compound  space group  system  theory  remark  result
orthorhombic Y2ScZn2  Immm, no. 71  -  DFT-r2SCAN  -  formation energy -0.2 eV per atom
Rb2CoCrS4  Fddd  -  r2SCAN+rVV10  -  energy above hull 19 meV/atom; cohesive energy 3.87 eV/atom; density 3.33 g/cm³
cubic La4PtAl12  Im-3m, no. 229  -  DFT-r2SCAN  -  states at the Fermi level per eV per atom of its element (La 5d) 0.28; states at the Fermi level per eV per atom of its element (La 4f) 0.069; states at the Fermi level per eV per atom of its element (Pt 5d) 0.062; states at the Fermi level per eV per atom of its element (Al 3p) 0.13
monoclinic Pd2Ag3Au2  C2/m, no. 12  -  DFT-r2SCAN  -  absorption of a small sphere in water (400 to 700 nm) 23 μm²/μm³; absorption of a small sphere in water (700 to 1350 nm) 5.5 μm²/μm³
tetragonal BaIr2Sn2 (100)  P4/nmm, no. 129  4.5 Å thick film  optB88-vdW  doubtful: it includes the strain energy of another functional's geometry  surface energy 0.7 J/m²
tetragonal ZnAl8  I4/mmm, no. 139  -  DFT-r2SCAN  -  reflectance (450 nm) 89 %; reflectance (550 nm) 88 %; reflectance (633 nm) 83 %; reflectance (650 nm) 81 %
tetragonal BaCu2S2  -  -  DFT-r2SCAN  -  density 5.71 g/cm³; energy above competing phases 12 meV/atom; cohesive energy 4.26 eV/atom
Y2Co2Al  Immm  -  DFT-r2SCAN  -  reflectance (450 nm) 51 %; reflectance (550 nm) 51 %; reflectance (633 nm) 55 %; reflectance (650 nm) 55 %
cubic ordered InAs0.75P0.25  P-43m, no. 215  As self-interstitial (As_i)  r2SCAN+rVV10 with HSE06 band edges  further charges may be stable  transition level above valence band (+3/+1) 0.01 eV; transition level below conduction band (+3/+1) 0.65 eV; transition level above valence band (+1/0) 0.65 eV; transition level below conduction band (+1/0) 0.00 eV
tetragonal Hf2GeSiO8  I-4, no. 82  -  DFT-r2SCAN  -  volume 10 Å³ per atom
non-crystalline Te0.52S0.35Ge0.13  -  -  r2SCAN+rVV10  a learned potential made the glass; its conductivities tend to be high  Cahill-Pohl minimum thermal conductivity at 300 K 0.26 W/(m K); Cahill-Pohl minimum thermal conductivity at high temperature 0.27 W/(m K); longitudinal speed of sound 2.32 km/s; transverse speed of sound 1.25 km/s
W5Se2  I4/mmm  -  rVV10  -  density 14.11 g/cm³; mean distance to the nearest neighbour 2.719 Å; lattice constant a 3.201 Å; lattice constant c 24.74 Å; mean distance from the W site to its first shell of neighbours 2.911 Å
tetragonal ordered Ga0.75Al0.25P  I-42m, no. 121  P self-interstitial (P_i)  r2SCAN with HSE06 band edges  -  zero phonon line (electron capture at charge +1) 1.17 eV; relaxation energy (electron capture at charge +1) 0.68 eV; mean phonon energy (electron capture at charge +1) 16 meV; lower bound on the Huang Rhys factor (electron capture at charge +1) 41.7; classical barrier to nonradiative capture (electron capture at charge +1) 0.09 eV; emission peak if radiative (electron capture at charge +1) 0.49 eV
cubic La4MgIn12  Im-3m, no. 229  -  DFT-r2SCAN  -  mean Bader charge (La) 1.33 e; mean Bader charge (Mg) 1.46 e; mean Bader charge (In) -0.56 e
rhombohedral LuCo(CO3)2  R-3, no. 148  -  r2SCAN+U  -  electron effective mass 1.00 electron masses
an amorphous solid of 55.4% SiO2, 44.6% CaO by moles  -  -  r2SCAN+rVV10  a learned potential made the glass  density 2.77 g/cm³
Ca2Pt3AlGe4  P-4m2  -  DFT-r2SCAN  -  volume 19 Å³ per atom
orthorhombic InAl4SbAs4  Imm2, no. 44  (001) plane strained biaxially by +0.5%  DFT-r2SCAN  -  volume 25 Å³ per atom
Sr2Pd6CuSi  C2/m  -  DFT-r2SCAN  -  absorption of a small sphere in water (400 to 700 nm) 18 μm²/μm³; absorption of a small sphere in water (700 to 1350 nm) 6.1 μm²/μm³
orthorhombic NaCuPuTe3  Cmcm, no. 63  -  r2SCAN+rVV10  -  field gradient Vzz (Na) -0.25 ×10²¹ V/m²; field gradient's asymmetry (Na) 0.04; quadrupole coupling size (Na) 0.628 MHz; highest NQR line (Na) 0.314 MHz; field gradient Vzz (Cu) 0.31 ×10²¹ V/m²; field gradient's asymmetry (Cu) 0.37
cubic MgZrPdAu  F-43m, no. 216  -  DFT-r2SCAN  -  reflectance (450 nm) 39 %; reflectance (550 nm) 43 %; reflectance (633 nm) 48 %; reflectance (650 nm) 50 %
triclinic Th(HSO4)2(SO4)  P-1, no. 2  -  DFT-r2SCAN  -  electron density of states mass 25 m_e; effective density of conduction states at 300 K 3.2e+21 per cm³; distance to the next conduction band 0.00 eV; hole mass 20 m_e; hole density of states mass 15 m_e; effective density of valence states at 300 K 1.5e+21 per cm³
Na3SbS4  I-43m  holes  r2SCAN with spin–orbit coupling  -  highest power factor over relaxation time (300 K) 13 ×10¹⁰ W/(m K² s); highest power factor over relaxation time (600 K) 35 ×10¹⁰ W/(m K² s); highest power factor over relaxation time (900 K) 52 ×10¹⁰ W/(m K² s)
monoclinic NiSiSe3  C2/m, no. 12  at T = 600 K  r2SCAN+rVV10  -  cubic forces at classical thermal displacements percent of harmonic 23; four phonon percent of heat carrying phonons scattering 21; tunnelling percent of conductivity 3
tetragonal MgZrBi2  P4/mmm, no. 123  -  r2SCAN+rVV10  -  colour CIELAB (L*) 79; colour CIELAB (a*) 1; colour CIELAB (b*) -2; colour CIELAB (C*) 3
tetragonal Nb2RuB2  P4/mbm, no. 127  -  DFT-r2SCAN  -  reflectance (450 nm) 50 %; reflectance (550 nm) 53 %; reflectance (633 nm) 58 %; reflectance (650 nm) 58 %
monoclinic SnIrTe  P21/c, no. 14  -  r2SCAN+rVV10  -  volume 22 Å³ per atom
orthorhombic YMgScS4  Imma, no. 74  -  DFT-r2SCAN  -  electron density of states mass 0.58 m_e; effective density of conduction states at 300 K 1.1e+19 per cm³; distance to the next conduction band 0.21 eV; hole mass 1.2 m_e; hole density of states mass 1.9 m_e; effective density of valence states at 300 K 6.5e+19 per cm³
scheelite-type SrZnF4  -  antisite Sr on the Zn sublattice (SrZn), under the most favorable growth conditions for the defect  r2SCAN with HSE06 band edges  -  formation energy with Fermi level at valence band top (charge +1) -1.09 eV; formation energy with Fermi level at valence band top (charge 0) 0.73 eV
rhombohedral La2YAlO6  R-3, no. 148  -  MS2  -  electron effective mass 2.18 electron masses
Si0.933Ta0.067C  F-43m, no. 216  random substitutional alloy  DFT-r2SCAN  -  mean nearest neighbour distances (Si–C) 1.89 Å; mean nearest neighbour distances (Ta–C) 2.06 Å
tetragonal Sc5Pt2As  I4/mcm, no. 140  -  DFT-r2SCAN  -  states at Fermi level with spin-orbit coupling 0.65 per eV per atom